First-principles data

ScPd6Pt (P4/mmm)
functional: DFT (r2SCAN)
bulk resistivity times mean free path along the axis where the product is largest: 12.2 ×10⁻¹⁶ Ω m²

B<sub>2</sub>Nb<sub>2</sub>W (P4/mbm)
functional: DFT (r2SCAN)
bulk resistivity times mean free path along the axis where the product is largest: 25.6 ×10⁻¹⁶ Ω m²

MnPdTe<sub>3</sub> (Pm)
functional: r2SCAN+rVV10
bulk resistivity times mean free path along the axis where the product is largest: 30.7 ×10⁻¹⁶ Ω m²
degree of spin polarization of the current: 62 %

Ag<sub>7</sub>Cu<sub>2</sub> (I4/mmm)
functional: DFT (r2SCAN)
bulk resistivity times mean free path along the axis where the product is largest: 9.07 ×10⁻¹⁶ Ω m²

CuLaSi<sub>3</sub>Y (Fmmm)
functional: DFT (r2SCAN)
bulk resistivity times mean free path along the axis where the product is largest: 34.1 ×10⁻¹⁶ Ω m²

ordered BaAu<sub>3</sub>Ga<sub>0.5</sub>Al<sub>0.5</sub> (C2/m)
functional: DFT (r2SCAN)
bulk resistivity times mean free path along the axis where the product is largest: 25.2 ×10⁻¹⁶ Ω m²

SmRu2B2 (Fddd)
functional: DFT (r2SCAN)
bulk resistivity times mean free path along the axis where the product is largest: 40.2 ×10⁻¹⁶ Ω m²

Pd<sub>2</sub>Rh<sub>5</sub>Ru (I4/mmm)
functional: DFT (r2SCAN)
bulk resistivity times mean free path along the axis where the product is largest: 7.48 ×10⁻¹⁶ Ω m²

La2AuZn7 (P-4m2)
functional: DFT (r2SCAN)
bulk resistivity times mean free path along the axis where the product is largest: 19.5 ×10⁻¹⁶ Ω m²

Zr4AuC2Bi (P-6m2)
functional: DFT (r2SCAN)
bulk resistivity times mean free path along the axis where the product is largest: 24.2 ×10⁻¹⁶ Ω m²

CoLa<sub>2</sub>Rh (Amm2)
functional: DFT (r2SCAN)
bulk resistivity times mean free path along the axis where the product is largest: 44.4 ×10⁻¹⁶ Ω m²

Pd<sub>6</sub>RhSr<sub>12</sub> (R-3)
functional: DFT (r2SCAN)
bulk resistivity times mean free path along the axis where the product is largest: 51.0 ×10⁻¹⁶ Ω m²

Ca2YMgSe4 (P2/m)
functional: DFT (r2SCAN)
bulk resistivity times mean free path along the axis where the product is largest: 34.5 ×10⁻¹⁶ Ω m²

CaHfZn17 (R3m)
functional: DFT (r2SCAN)
bulk resistivity times mean free path along the axis where the product is largest: 21.6 ×10⁻¹⁶ Ω m²

Ir<sub>4</sub>La<sub>2</sub>NiSn<sub>3</sub> (P-4m2)
functional: DFT (r2SCAN)
bulk resistivity times mean free path along the axis where the product is largest: 124 ×10⁻¹⁶ Ω m²

B<sub>4</sub>MoNbTa<sub>2</sub> (Amm2)
functional: DFT (r2SCAN)
bulk resistivity times mean free path along the axis where the product is largest: 15.5 ×10⁻¹⁶ Ω m²